{"compound": "L12 Cu₃Pd", "space_group": "Pm-3m", "system": "+0.8% equibiaxial strain in (001)", "method": "MEAM (force field)", "min. optical phonon freq. at Γ (imag. as negative) [1/cm]": 120.5}
{"compound": "AtF₂ISr₂", "space_group": "P4mm", "method": "HSE", "calculated E_gap [eV]": 4.62}
{"compound": "zinc blende GeSi", "space_group": "F-43m", "system": "uniaxial strain ∥ [111]: -2%", "method": "GGA-PBEsol", "remark": "doubtful: the gap is so narrow that the bands may be inverted", "directionally averaged hole effective mass (harmonic mean) [m₀]": 0.153}
{"compound": "PbSiO3", "space_group": "Pm-3m", "experiment": "PbSiO3 (monoclinic, P2/c): density 6.49 g/cm³ (293 K)", "method": "r²SCAN", "mass per unit volume [g/cm^3]": 9.21, "energy relative to competing phases [meV atom⁻¹]": 412, "cohesive energy E_c [eV/atom]": 5.16}
{"compound": "K₃NaNi₂As₄ (potassium sodium nickel arsenide)", "space_group": "Pmmn", "method": "HSE", "calculated minimum direct band gap [eV]": 1.38}
{"compound": "intermetallic WMo₃", "space_group": "P4/mmm", "method": "GGA-PBEsol", "resistivity–mean free path product in the basal plane [10⁻¹⁶ Ω m²]": 6.460, "ρλ along the c-axis [10⁻¹⁶ Ω m²]": 6.411}
{"compound": "bismuth oxyselenide (Bi₂O₂Se)", "space_group": "P-3m1", "method": "r²SCAN", "net magnetization [μB per atom]": 0.00}
{"compound": "KLaO₂ (potassium lanthanum oxide)", "space_group": "R-3m", "system": "gap: HSE06, wavelength: 589, thickness: 500", "method": "r2SCAN with independent particles and HSE06's gap, at long wavelengths", "independent-particle refractive index in the long-wavelength limit": 1.84, "IPA birefringence Δn(0) in the static limit": 0.092}
{"compound": "intermetallic HfAuIn", "space_group": "F-43m", "method": "r²SCAN", "mass per unit volume [g/cm^3]": 12.25, "energy relative to competing phases [meV atom⁻¹]": -77, "cohesive energy E_c [eV/atom]": 4.58}
{"compound": "NaCrTiO₄ (sodium chromium titanium oxide)", "space_group": "P2₁/m", "method": "r2SCAN+rVV10", "rigidity modulus [GPa]": 48, "E [GPa]": 122}
{"compound": "LiMoN2", "space_group": "R3m", "method": "r²SCAN", "mass per unit volume [g/cm^3]": 5.65, "cohesive energy E_c [eV/atom]": 4.82, "density of states at the Fermi level [per eV per atom]": 0.594}
{"compound": "LiZnI6Br", "space_group": "P1", "method": "r²SCAN", "mass per unit volume [g/cm^3]": 4.22, "cohesive energy E_c [eV/atom]": 1.89}
{"compound": "intermetallic Ho₂NiPt₇", "space_group": "Pmm2", "method": "r²SCAN", "first-step O₂ uptake by mass [%]": 0.5}
{"compound": "rock salt columbium carbide", "method": "RPBE", "mean density of states in a window of roughly ±0.2 eV centred on E_F [states/eV per atom]": 0.377, "average Fermi velocity [10⁵ m/s]": 7.913, "direction-averaged Drude plasma frequency [eV]": 7.358, "orientation-averaged ρλ product [10⁻¹⁶ Ω m²]": 7.287}
{"compound": "Cs2Mn5O9", "space_group": "P-3m1", "method": "r2SCAN+U", "mass per unit volume [g/cm^3]": 5.02}
{"compound": "Al₂B₂CaO₇", "space_group": "R32", "method": "r2SCAN+rVV10", "E_f [eV/atom]": -3.08}